Within r2SCAN+rVV10 with HSE06 band edges, an O vacancy in C16H13ClO2S in P-1 (site 2i at 0.31 0.68 0.3, in equilibrium with the phases into which the crystal would decompose) (remark: Its formation energy is below zero at every Fermi level, so either the crystal takes up this defect in bulk, or a competing phase that would limit it isn't listed) is found to have a formation energy with Fermi level at valence band top (charge 0) of -1.27 eV.